Task: estimate the r2SCAN + SOC result for electrons in the conduction band of HgCd2Se2S [Cmc2_1, No. 36] (remark: The undoped crystal's own electrons and holes change the coefficient by 10 μV/K or more up to 10¹⁸ per cm³ at 900 K, and the second set's often at heavier doping and lower temperature too. Those values hang on the gap, and on giving electrons and holes the same relaxation time. r2SCAN usually makes a gap too narrow. HSE06 gives these bands a gap of 1.11 eV).
Answer: largest ratio of power factor to scattering time at 300 K 1.1 ×10¹⁰ W/(m K² s), largest ratio of power factor to scattering time at 600 K 2.9 ×10¹⁰ W/(m K² s) and largest ratio of power factor to scattering time at 900 K 5.4 ×10¹⁰ W/(m K² s)

Task: estimate the HSE06 + SOC result for electrons in the conduction band of Bi3AsTe3 [P2_1/m, No. 11].
Answer: peak thermoelectric power factor per relaxation time at 300 K for a thermopower magnitude of 100 μV/K or more 12 ×10¹⁰ W/(m K² s)

Task: estimate the r2SCAN + SOC result for mobile holes (h⁺) in CaPd3Ti4O12 [Im-3, No. 204] (remark: The undoped crystal's own electrons and holes change the coefficient by 10 μV/K or more up to 10¹⁹ per cm³ at 600 K and up to 10²⁰ at 900 K, and the second set's often at heavier doping and lower temperature too. Those values, of which some even have their sign reversed, hang on the gap, and on giving electrons and holes the same relaxation time. r2SCAN usually makes a gap too narrow. HSE06 gives these bands a gap of 2.12 eV; The holes are so heavy that they may hop rather than move in bands, which the calculation assumes).
Answer: largest ratio of power factor to scattering time at 300 K 13 ×10¹⁰ W/(m K² s), largest ratio of power factor to scattering time at 600 K 19 ×10¹⁰ W/(m K² s) and largest ratio of power factor to scattering time at 900 K 17 ×10¹⁰ W/(m K² s)

Q: What does HSE06 + SOC give for holes in In7GaO12 [C2/c] (remark: The holes are so heavy that they may hop rather than move in bands, which the calculation assumes)?
A: The largest ratio of power factor to scattering time at 300 K is 14 ×10¹⁰ W/(m K² s), the largest ratio of power factor to scattering time at 600 K is 17 ×10¹⁰ W/(m K² s) and the largest ratio of power factor to scattering time at 900 K is 17 ×10¹⁰ W/(m K² s).